Calculated properties

- ruthenium nickel aluminum silicide (Ru2Ni3Al2Si3) (space group Amm2, no. 38): DFT-PBEsol volume per atom 11.8 A^3/atom